Sr2Rh2Al in #15; DFT-r2SCAN; resistivity times mean free path along worst axis 28.6 ×10⁻¹⁶ Ω m²
Mg2CoGa in #194; DFT-r2SCAN; resistivity times mean free path along worst axis 38.1 ×10⁻¹⁶ Ω m²
Zr5Mn4Ni in P4/mmm; DFT-r2SCAN; resistivity times mean free path along worst axis 52.6 ×10⁻¹⁶ Ω m²; spin polarisation of current -4 %
Nb4InC2Sb in #187; DFT-r2SCAN; resistivity times mean free path along worst axis 38.2 ×10⁻¹⁶ Ω m²
Ca2Ag6P5 in #139; DFT-r2SCAN; resistivity times mean free path along worst axis 44.4 ×10⁻¹⁶ Ω m²
YIrB4 in Pbam; DFT-r2SCAN; resistivity times mean free path along worst axis 35.2 ×10⁻¹⁶ Ω m²
NiSbTe in #31; DFT-r2SCAN; resistivity times mean free path along worst axis 15.7 ×10⁻¹⁶ Ω m²
Ag6RhF8 in R-3m; DFT-r2SCAN; resistivity times mean free path along worst axis 68.5 ×10⁻¹⁶ Ω m²
Zr7Bi2 in P-62m; DFT-r2SCAN; resistivity times mean free path along worst axis 40.8 ×10⁻¹⁶ Ω m²
Y2Hf3Zn2 in R3m; DFT-r2SCAN; resistivity times mean free path along worst axis 52.6 ×10⁻¹⁶ Ω m²
UNiRuPt in #47; DFT-r2SCAN; resistivity times mean free path along worst axis 21.5 ×10⁻¹⁶ Ω m²; spin polarisation of current -30 %
LaY2Mg3Pt3 in #38; DFT-r2SCAN; resistivity times mean free path along worst axis 33.1 ×10⁻¹⁶ Ω m²
ScTi2NiCu2Al3 in #38; DFT-r2SCAN; resistivity times mean free path along worst axis 26.8 ×10⁻¹⁶ Ω m²
Au5SnSi in #123; DFT-r2SCAN; resistivity times mean free path along worst axis 16.4 ×10⁻¹⁶ Ω m²
Zn5Ga2Al in Pbam; DFT-r2SCAN; resistivity times mean free path along worst axis 7.60 ×10⁻¹⁶ Ω m²
ZrCrB4 in Cmmm; DFT-r2SCAN; resistivity times mean free path along worst axis 29.0 ×10⁻¹⁶ Ω m²